Calculated properties

formula; symmetry; functional; result; experiment
Ag3BiO3; I41; r2SCAN; "ρ 8.62 g/cm³; E_compound − E_competing phases 3 meV atom⁻¹; cohesive energy 3.34 eV atom⁻¹"; -
P3O2F11; P1; r²SCAN+D4; "ρ 2.48 g/cm³; E_compound − E_competing phases 18 meV atom⁻¹"; -
K2P2O5F2; C2/c; r²SCAN+rVV10; "ρ 2.61 g/cm³; E_compound − E_competing phases 2 meV atom⁻¹; cohesive energy 4.89 eV atom⁻¹"; -
A15 Nb3Bi; -; PBE; "ρ 10.45 g/cm³; E_compound − E_competing phases 17 meV atom⁻¹; cohesive energy 5.86 eV atom⁻¹; DOS at the Fermi level 0.34 per eV per atom"; -
CaY3ScSi3; P-31m; r2SCAN; "ρ 3.78 g/cm³; E_compound − E_competing phases 25 meV atom⁻¹; cohesive energy 4.79 eV atom⁻¹; DOS at the Fermi level 0.43 per eV per atom"; -
Ca2Ru3IrSi4; P4_2/mcm; r2SCAN; "ρ 6.80 g/cm³; E_compound − E_competing phases 1 meV atom⁻¹; cohesive energy 5.74 eV atom⁻¹; DOS at the Fermi level 0.48 per eV per atom"; -
Ba2ZnI2Cl4; I4/mmm; r²SCAN+rVV10; "ρ 4.44 g/cm³; cohesive energy 3.68 eV atom⁻¹"; -
LuTeBr; P4/mmm; r²SCAN+rVV10; "ρ 6.56 g/cm³; E_compound − E_competing phases 142 meV atom⁻¹; cohesive energy 4.49 eV atom⁻¹"; -
CsLu2Cu3Se5; Cmcm; r2SCAN; "ρ 6.99 g/cm³; E_compound − E_competing phases 14 meV atom⁻¹; cohesive energy 4.32 eV atom⁻¹"; -
Cu2FeGeS4; I-42m; PBE; "ρ 4.25 g/cm³; E_compound − E_competing phases 41 meV atom⁻¹; cohesive energy 3.83 eV atom⁻¹"; density = 4.25 g/cm³ (tetragonal, experimental density)
YCl3; P6_3/m; vdW-DF-cx; ρ 3.52 g/cm³; YCl3 (monoclinic, C2/m): density = 2.61 g/cm³ (298 K, X-ray density)
BeB2; P6_3/mmc; PBE; "ρ 2.61 g/cm³; E_compound − E_competing phases 135 meV atom⁻¹; cohesive energy 5.29 eV atom⁻¹; DOS at the Fermi level 0.04 per eV per atom"; BeB2 (hexagonal, P6/mmm): density = 2.42 g/cm³ (theoretical density)